compound; symmetry; method; conventional cell volume (Z = 1) [Å³]
MoCuAl4; P4/mmm, No. 123; r2SCAN+SOC; 102.1